Computed values

SrCaAgGa [F-43m] / r2SCAN / conventional cell volume (Z = 4) 433.8 Å³ / volume per atom 27.11 Å³